According to DFT (PBEsol), CrFePt6 [P4/mmm] (remark: other calculations of this phase find no net moment) has a magnetic moment per formula unit of 7.16 μB. At the r2SCAN+rVV10 level, potassium zinc neptunium selenide (KZnNpSe3) [No. 63] shows a total spin moment of 4.00 μB per formula unit. At the DFT (PBEsol) level, the Ni-Co-Pd-Al compound NiCoPd3Al [No. 187] (remark: another spin order may be lower) shows a total spin moment per formula unit of 2.46 μB. According to r2SCAN meta-GGA, Ru5Pt3Ag2 [Cmmm] (remark: another spin order may be lower) has a net magnetic moment per f.u. of 6.88 Bohr magnetons. At the r2SCAN meta-GGA level, Th2Ru3Os2B4 [Fmmm] shows a net magnetic moment of 0.00 μB per formula unit. At the DFT (PBEsol) level, the Ta-Co compound TaCo2 [No. 227] shows a net magnetisation of 0.60 μB per formula unit. At the r2SCAN meta-GGA level, the Zr-Cu-Be compound Zr2Cu2Be15 [No. 166] shows a total spin moment of 0.00 μB per formula unit. At the rev-vdW-DF2 level, BiSb2Te3 [No. 164] shows a total spin moment of 0.00 μB per formula unit. According to r2SCAN+rVV10, ThCoGa4 [Cmcm] has a net moment of 0.00 μB/formula unit. At the r2SCAN meta-GGA level, Gadox (Gd2O2S) shows a magnetic moment of 0.00 μB/formula unit. At the r2SCAN meta-GGA level, Co4Sn5 [Cmcm] (remark: the magnetic order is undecided) shows a magnetic moment of 0.00 μB/formula unit. At the DFT-LDA level, ScHf5N5 [C2/m] shows a magnetic moment of 0.00 μB/formula unit.